Simulation summary

* scandium chromium carbide ScCrC2 in P63/mmc: DFT-r2SCAN bulk modulus B 190 GPa
* C8H6O2N2S4 in P-1: r2SCAN+rVV10 phonon free energy at 50 K 172 meV per atom, phonon free energy at 100 K 170 meV per atom, phonon free energy at 200 K 163 meV per atom, phonon free energy at 298 K 151 meV per atom, phonon free energy at 600 K 93 meV per atom, phonon free energy at 1000 K -26 meV per atom
* Ge, complex of a substitutional Sn dopant and a substitutional Sb dopant (SnGe–SbGe): DFT-r2SCAN pairing energy ((Sb_{Ge}–Sn_{Ge})^{+1} formed from Sb_{Ge}^{+1} + Sn_{Ge}^{0}, positive = bound) 0.00 eV
* Ti2Pd6Cu in Fmmm: DFT-r2SCAN EFG V_zz (Ti) -0.79 ×10²¹ V/m², EFG asymmetry parameter η at the Ti site 0.02, magnitude of the Ti quadrupole coupling constant 4.69 MHz, Ti NQR frequency ν_NQR (highest line) 1.00 MHz, EFG V_zz (Cu) -2.37 ×10²¹ V/m², EFG asymmetry parameter η at the Cu site 0.98
* olivine-type LuNaGeO4: r2SCAN+SOC spin-orbit-induced spin splitting in the valence band 0.00 meV, valence-band spin-splitting constant 0.00 eV Å, spin splitting of the conduction band 0.00 meV, CB spin-splitting coefficient α 0.00 eV Å
* lanthanum tungsten oxide La2WO6 in Pmn21: DFT-r2SCAN electron effective mass along c 1.2 m_0, m_e*[100] 1.8 m_0, electron effective mass along b 4.1 m_0
* KBS2 in R-3c: DFT-HSE06 formation energy -0.9 eV/atom
* silver copper cadmium fluoride AgCuCd2F8 in P-1: DFT-r2SCAN Ag magnetic moment 0.58 μB, Cu magnetic moment -0.76 μB
* Fe-Pt-Mn-Ni compound FePtMn2Ni4 in Amm2: PBEsol+DMFT largest screened d-shell local moment in the paramagnetic phase 3.441 μB, maximum instantaneous local moment of a d shell 3.628 μB
* Ba-Pt-In compound BaPtIn6 in P4/mmm: DFT-r2SCAN n(Ba 5p) per atom summed over filled states 5.9, occupied Ba 5p band center relative to the Fermi level -14.11 eV, n(Pt 5d) per atom summed over filled states 9.0, occupied Pt 5d band center relative to the Fermi level -3.36 eV, n(In 5s) per atom summed over filled states 1.1, occupied In 5s band center relative to the Fermi level -5.87 eV
* Sc5AsS4 in Immm: DFT-r2SCAN C11 178 GPa, C12 33.8 GPa, C13 93.7 GPa, C22 242 GPa, C23 34.3 GPa, C33 178 GPa
* Ag2PbInBr8 in P2/m: r2SCAN+rVV10 theoretical energy gap including spin-orbit interaction 0.00 eV
* Mg3TcN4 in Pmn21: DFT-HSE06 theoretical band gap 1.0 eV
* (C6H4O2)(C6I2F4) in P-1: r2SCAN+rVV10 n(C 2p) per atom summed over filled states 2.5, occupied C 2p band centre relative to the VBM -5.54 eV, n(H 1s) per atom summed over filled states 0.7, occupied H 1s band centre relative to the VBM -6.20 eV, n(O 2p) per atom summed over filled states 4.5, occupied O 2p band centre relative to the VBM -3.88 eV
* Zn2SiO4 in Pbca: DFT-r2SCAN C44 47.6 GPa, C55 43.3 GPa, C66 33.8 GPa
* barium zirconium oxide Ba4Zr3O10 in I4/mmm, (1 0 2) face, top layer ZrO2, then BaO, BaO, ZrO2 and BaO: DFT-r2SCAN out-of-plane displacement of outer zirconium atoms (positive away from the slab centre) -0.15 Å
* ferroelectric orthorhombic HfO2, complex of Y replacing Hf and Y replacing Hf (YHf–YHf): PBE0 (0/-2) thermodynamic transition level above the valence band edge 1.19 eV
* Ba2OSe in Pmn21, F replacing O (FO): r2SCAN+rVV10 with HSE06 band edges (remark: further charges may be stable) (+1/0) thermodynamic transition level above the valence band edge 2.88 eV, (+1/0) thermodynamic transition level below the conduction band edge 0.02 eV
* Aurivillius-phase Nb2Bi2SrO9 in Cmc21: DFT-r2SCAN EFG V_zz (Sr) -2.89 ×10²¹ V/m², EFG asymmetry parameter η at the Sr site 0.09, magnitude of the Sr quadrupole coupling constant 21.3 MHz, Sr NQR frequency ν_NQR (highest line) 3.55 MHz, EFG V_zz (Bi) -48.3 ×10²¹ V/m², EFG asymmetry parameter η at the Bi site 0.45
* RaPb5S6 in C2/m: r2SCAN+rVV10 EFG V_zz (Ra) -7.02 ×10²¹ V/m², EFG asymmetry parameter η at the Ra site 0.10
* Cs2PdS2 in Immm: DFT-PBEsol orientationally averaged effective hole mass (harmonic average) 1.066 m_0, G_Hill 15.24 GPa, modulus of elasticity (Hill average) 39.85 GPa, Hill-averaged Poisson ratio 0.308, longitudinal wave velocity of the polycrystalline aggregate 3.251 km s⁻¹
* MgCd2I6 in C2/m: r2SCAN+rVV10 first-neighbor distance r(Mg–I) 2.93 Å, first-neighbor distance r(Cd–I) 2.99 Å
* Ca6N3I2Br in P-3m1: DFT-r2SCAN electron mass m* in the basal (ab) plane 0.57 m_0, electron effective mass along c 0.69 m_0
* barium lanthanum zirconium nitride BaLaZrN3 in P21/m: DFT-r2SCAN formation energy -1.5 eV/atom
* defect chalcopyrite Ga2MnS4, temperature: 300, mass of: Mn, mass: 200.6: Boltzmann equation in r2SCAN, with Mn's mass set to 200.6 (remark: without scattering by spins) r2SCAN Boltzmann-transport lattice thermal conductivity κ_lat at 300 K, averaged over x, y and z, with the mass of one element artificially changed 8.08 W m⁻¹ K⁻¹, lattice thermal conductivity along the most conductive direction at 300 K (BTE, r2SCAN, atomic mass of one element changed) 8.10 W m⁻¹ K⁻¹, κ_lat along the lowest-conductivity axis (T = 300 K, BTE, r²SCAN, mass of one atomic species changed) 8.07 W m⁻¹ K⁻¹, lattice thermal conductivity anisotropy κ_max/κ_min at 300 K with one element's mass changed (BTE, r2SCAN) 1.00, r2SCAN BTE isotope-pure κ_ph at T = 300 K, averaged over directions, with one element assigned a different mass 8.12 W m⁻¹ K⁻¹, BTE-calculated LTC along the a axis at 300 K using r2SCAN with one element assigned a different mass 8.07 W m⁻¹ K⁻¹
* vanadium molybdenum oxide VMoO5 in P4/n, K replacing Mo (K_{Mo}), substituted fraction x = 1/4: DFT-PBEsol spin polarisation near the Fermi level -24.73 %, largest single-site spin moment (m_max) 0.096 μB
* vanadium molybdenum boride VMoB2 in P-1: PET-OMat-S (machine-learned potential) total-energy difference E − E(ordered Amm2) 14.31 meV per atom
* zinc silicide ZnSi23 in Pm-3n: DFT-r2SCAN average volume of zinc atoms by Bader partitioning 19.0 Å3, average volume of silicon atoms by Bader partitioning 21.3 Å3
* strontium actinium scandium oxide SrAcScO4 in I4mm: DFT-r2SCAN magnitude of the Sc quadrupole coupling constant 23.5 MHz, Sc NQR frequency ν_NQR (highest line) 5.04 MHz, EFG V_zz (Ac) -30.0 ×10²¹ V/m², EFG asymmetry parameter η at the Ac site 0.00
* La6SbAs3Se2 in C2, constrained to the Y6SbAs3Se2 lattice: vdW-DF2 density of electronic states g(E) within roughly 0.4 eV on either side of the Fermi level 0.356 states/eV per atom
* lead cadmium tin sulfide Pb2CdSnS4 in Cmmm: AM05 (remark: doubtful: it includes the strain energy of another functional's geometry) formation energy -0.4 eV/atom
* C36H16N4O2 in P-1: r2SCAN+rVV10 shifted to the HSE06 gap static refractive index n(0) 2.54, high-frequency dielectric constant ε_∞ 6.43, birefringence Δn at long wavelengths 1.823, Δn at 589 nm 2.419, energy at which direct absorption first reaches 1 per micrometre 1.17 eV, theoretical offset of the absorption onset above the band gap 0.01 eV